Calculated properties

The Al_{i} defect in orthorhombic TiY2O5 (Pnma, No. 62) was studied in r2SCAN, against HSE06's band edges, where its acceptor ionization energy equals 4.66 eV and its deepest defect level measured from the nearest band edge equals 1.51 eV.
The Ge_{P} defect in beryllium diphosphide (C2/c, No. 15) was studied in r2SCAN, against HSE06's band edges, where its acceptor ionization energy equals 0.87 eV and its deepest defect level measured from the nearest band edge equals 0.68 eV.
Interstitial F in Al5C3N (P63/mmc) was studied in a hydrogen-like model (on r2SCAN's band mass) (remark: a hydrogen-like estimate), where its acceptor ionization energy equals 0.08 eV and its deepest defect level measured from the nearest band edge equals 0.08 eV.
Within a hydrogen-like model (on r2SCAN+rVV10's band mass), the F_{i} defect in lead tin telluride PbSnTe2 (R-3m, No. 166) (remark: a hydrogen-like estimate) is found to have an acceptor ionization energy of 0.00 eV and a deepest defect level measured from the nearest band edge of 0.00 eV.